Calculated properties

With r2SCAN+D4, we obtain for GaAlP2 (R-3m) a unit cell volume (hexagonal axes, 24 atoms) of 492.9 Å³.